DFT results

Q: What does r²SCAN give for amorphous As38Se37Te25 (remark: a learned potential made the glass)?
A: The static dielectric constant is 14.749.

Task: estimate the r²SCAN result for Si0.29B0.34N0.21H0.16 glass (2.310 g/cm3) (remark: a learned potential made the glass).
Answer: static dielectric constant 11.404

Q: What does r²SCAN give for Hf0.67Zr0.33O1.61N0.26 glass (remark: a learned potential made the glass)?
A: The static dielectric constant is 21.1.

Q: What does r²SCAN give for amorphous Hf52Y27Si21 oxide (remark: a learned potential made the glass)?
A: The static dielectric constant is 15.443.

Task: estimate the r²SCAN result for Zr0.9La0.1O0.78N0.78 glass (remark: a learned potential made the glass).
Answer: static dielectric constant 30.090

Task: estimate the r²SCAN result for Si0.22B0.27N0.27H0.24 glass (2.616 g/cm3) (remark: a learned potential made the glass).
Answer: static dielectric constant 9.648

Task: estimate the r²SCAN result for amorphous Hf56Sc44 oxynitride with 6% N (remark: a learned potential made the glass).
Answer: static dielectric constant 20.081

Task: estimate the r²SCAN result for Si0.88Mg0.12O1.72N0.11 glass (remark: a learned potential made the glass).
Answer: static dielectric constant 4.811

Q: What does r²SCAN give for amorphous Y68Hf32 oxide (remark: a learned potential made the glass)?
A: The static dielectric constant is 19.780.

Q: What does r²SCAN give for Te73Ge27 glass (remark: a learned potential made the glass)?
A: The static dielectric constant is 26.283.

Task: estimate the r²SCAN result for amorphous Zn61In32Al7 oxide (remark: a learned potential made the glass).
Answer: static dielectric constant 13.658

Q: What does r²SCAN give for Si0.91B0.09O1.06N0.6 glass (remark: a learned potential made the glass)?
A: The static dielectric constant is 4.936.

Task: estimate the r²SCAN result for amorphous Si35Al34Na31 oxide (remark: a learned potential made the glass).
Answer: static dielectric constant 6.305

Q: What does r²SCAN give for Te62Sb28Ga10 glass (remark: a learned potential made the glass)?
A: The static dielectric constant is 42.015.

Task: estimate the r²SCAN result for amorphous Ge47Se30Te23 (remark: a learned potential made the glass).
Answer: static dielectric constant 23.259

Q: What does r²SCAN give for ZnO-ZrO2-Ga2O3 glass (molar ratio 72:22.2:5.8) (remark: a learned potential made the glass)?
A: The static dielectric constant is 16.240.

Task: estimate the r²SCAN result for amorphous Zr59Hf31Nb10 oxide (remark: a learned potential made the glass).
Answer: static dielectric constant 23.632

Task: estimate the r²SCAN+rVV10 result for Te49Se46Si5 glass (remark: a learned potential made the glass).
Answer: static dielectric constant 25.9

Q: What does r²SCAN give for amorphous Zn70W20Mg10 oxide (remark: a learned potential made the glass)?
A: The static dielectric constant is 14.2.

Task: estimate the r²SCAN result for Ta2O5-GeO2-TiO2 glass (molar ratio 49.3:34.3:16.4) (remark: a learned potential made the glass).
Answer: static dielectric constant 17.244

Task: estimate the r²SCAN result for Al2O3-ZrO2 glass (molar ratio 46:54) (remark: a learned potential made the glass).
Answer: static dielectric constant 14.0

Task: estimate the r²SCAN result for amorphous Hf62Ti27Zr11 oxide (remark: a learned potential made the glass).
Answer: static dielectric constant 21.513

Task: estimate the r²SCAN result for Se47As27Te18S8 glass (remark: a learned potential made the glass).
Answer: static dielectric constant 13.775

Q: What does r²SCAN give for GeO2-ZrO2-La2O3 glass (molar ratio 58.8:28.2:13) (remark: a learned potential made the glass)?
A: The static dielectric constant is 14.795.